Computed values

r2SCAN predicts that Ni₂BaSi (No. 59) has a ħΩ_p of 3.6 eV, a square root of the mean-square Fermi velocity of 0.50 ×10⁶ m/s, a spin-summed density of states at the Fermi energy of 0.40 per eV per atom, an electron–phonon coupling constant λ of 0.23, an electron-phonon coupling parameter for transport of 0.22 and a phonon energy at which the cumulative transport electron-phonon coupling reaches half its total of 16 meV. r2SCAN predicts that Al₁₅YEr₄ (No. 166) has a ħΩ_p of 4.0 eV, a square root of the mean-square Fermi velocity of 0.66 ×10⁶ m/s, a spin-summed density of states at the Fermi energy of 0.26 per eV per atom, an electron–phonon coupling constant λ of 0.27, an electron-phonon coupling parameter for transport of 0.28 and a phonon energy at which the cumulative transport electron-phonon coupling reaches half its total of 24 meV. r2SCAN gives Zr2NiAs (P21/m) a ħΩ_p of 2.9 eV, a square root of the mean-square Fermi velocity of 0.32 ×10⁶ m/s, a spin-summed density of states at the Fermi energy of 0.58 per eV per atom, an electron–phonon coupling constant λ of 0.35, an electron-phonon coupling parameter for transport of 0.37 and a phonon energy at which the cumulative transport electron-phonon coupling reaches half its total of 18 meV. r2SCAN predicts that GaPtTh (No. 189) has a ħΩ_p of 2.9 eV, a square root of the mean-square Fermi velocity of 0.41 ×10⁶ m/s, a logarithmic average phonon frequency ω_log of 9.3 meV, an Allen–Dynes root-mean-square phonon frequency ω2 of 11 meV, an electron-phonon coupling constant λ times mean square phonon energy of 42 meV² and a phonon energy at 50% of the integrated e-ph coupling strength λ of 9.9 meV. r2SCAN gives Cu₄LaP₃ (No. 129) a plasma frequency along the a axis of 3.2 eV and a Drude plasma energy ħω_p in the c direction of 2.7 eV. r2SCAN gives Sr2MgZn7 (P-4m2) a ħΩ_p of 5.8 eV, a square root of the mean-square Fermi velocity of 0.74 ×10⁶ m/s, a logarithmic average phonon frequency ω_log of 9.3 meV, an Allen–Dynes root-mean-square phonon frequency ω2 of 13 meV, an electron-phonon coupling constant λ times mean square phonon energy of 94 meV² and a phonon energy at 50% of the integrated e-ph coupling strength λ of 10 meV. r2SCAN predicts that Zn₂Rh₄MgGe (No. 123) has a ħΩ_p of 5.7 eV, a square root of the mean-square Fermi velocity of 0.77 ×10⁶ m/s, a logarithmic average phonon frequency ω_log of 17 meV, an Allen–Dynes root-mean-square phonon frequency ω2 of 20 meV, an electron-phonon coupling constant λ times mean square phonon energy of 45 meV² and a phonon energy at 50% of the integrated e-ph coupling strength λ of 17 meV. PBEsol predicts that TiCr₂S₄ (No. 12) has a majority-spin plasma energy of 1.7 eV, a N(EF) for majority spin of 0.27 per eV per atom, a λep for majority-spin carriers of 0.39, a majority-spin transport electron-phonon coupling constant of 0.42, a Drude plasma energy ħω_p in the minority-spin channel of 1.4 eV and a minority-spin DOS at EF of 0.17 per eV per atom. PBEsol with spin–orbit coupling gives ZrNi₂Sb (No. 194) a ħΩ_p of 3.1 eV, a square root of the mean-square Fermi velocity of 0.27 ×10⁶ m/s, a spin-summed density of states at the Fermi energy of 0.75 per eV per atom, an electron–phonon coupling constant λ of 0.43, an electron-phonon coupling parameter for transport of 0.47 and a phonon energy at which the cumulative transport electron-phonon coupling reaches half its total of 16 meV. r2SCAN gives NiMg₂La (No. 63) a ħΩ_p of 3.2 eV, a square root of the mean-square Fermi velocity of 0.36 ×10⁶ m/s, a logarithmic average phonon frequency ω_log of 10 meV, an Allen–Dynes root-mean-square phonon frequency ω2 of 14 meV, an electron-phonon coupling constant λ times mean square phonon energy of 110 meV² and a phonon energy at 50% of the integrated e-ph coupling strength λ of 9.4 meV. PBEsol with spin–orbit coupling gives SnNb3S6 (P6322) a ħΩ_p of 2.3 eV, a square root of the mean-square Fermi velocity of 0.37 ×10⁶ m/s, a spin-summed density of states at the Fermi energy of 0.29 per eV per atom, an electron–phonon coupling constant λ of 0.27, an electron-phonon coupling parameter for transport of 0.27 and a phonon energy at which the cumulative transport electron-phonon coupling reaches half its total of 22 meV. r2SCAN predicts that Sr3Mg3In8 (Immm) has a ħΩ_p of 3.6 eV, a square root of the mean-square Fermi velocity of 0.65 ×10⁶ m/s, a spin-summed density of states at the Fermi energy of 0.33 per eV per atom, an electron–phonon coupling constant λ of 0.38, an electron-phonon coupling parameter for transport of 0.38 and a phonon energy at which the cumulative transport electron-phonon coupling reaches half its total of 9.5 meV.